Calculated properties

| Crystal | Symmetry | Theory | Remark | Result |
|---|---|---|---|---|
| Ge3S5 | R-3m | r2SCAN+rVV10 | - | unit cell volume (hexagonal axes, 24 atoms) 467.0 Å³ |
| MnFe<sub>5</sub>Al<sub>4</sub> | Pmm2 | r2SCAN meta-GGA | - | cell volume V (10 atoms) 128.2 Å³ |
| Sr<sub>3</sub>Al<sub>2</sub>Ge<sub>4</sub> | C2/m | PET-OMAD-S (machine-learned potential) | - | unit cell volume (18 atoms) 429.0 Å³ |
| Th<sub>2</sub>CoAu<sub>3</sub> | P-6m2 | GGA-PBEsol | - | cell volume V (6 atoms) 127.3 Å³; volume per atom 21.21 Å³ |
| TiVC<sub>2</sub> | P4/mmm | r2SCAN meta-GGA | - | cell volume V (Z = 1) 37.91 Å³; volume per atom 9.476 Å³ |
| TaW<sub>2</sub>N<sub>3</sub> | P-6m2 | r2SCAN+rVV10 | - | unit cell volume 62.02 Å³; number of formula units Z 1; volume per atom 10.34 Å³ |
| NaSbSe<sub>2</sub> | P6<sub>3</sub>/mmc | r2SCAN+rVV10 | - | conventional cell volume (Z = 2) 206.4 Å³ |
| LiSnN | R3m | r2SCAN meta-GGA | - | volume of the conventional unit cell (hexagonal axes) 276.7 Å³; number of atoms in the cell 18 |
| NiAg<sub>3</sub> | Pmmm | MACE-MPA-0 (machine-learned potential) | doubtful: it relaxed to a cell whose proportions differ from the given one's by over 8% | conventional cell volume 65.06 Å³; number of atoms in the cell 4 |
| Al8Sb2Te9 | P21 | r2SCAN+rVV10 | - | conventional cell volume 1187 Å³; number of atoms in the cell 38 |
| ZrVW2 | P4/mmm | SevenNet-l3i5 (machine-learned potential) | doubtful: it relaxed to a cell whose proportions differ from the given one's by over 8% | unit-cell volume 70.29 Å³; number of formula units Z 1 |
| Ta<sub>5</sub>W | P4/mmm | r2SCAN+SOC | - | unit cell volume 105.8 Å³; number of formula units Z 1; volume per atom 17.63 Å³ |